Crystal, Symmetry, Theory, Unit cell volume (Z = 8) [Å³], Volume per atom [Å³]
C15 LuRh2, Fd-3m, r²SCANh, 404.9, 16.87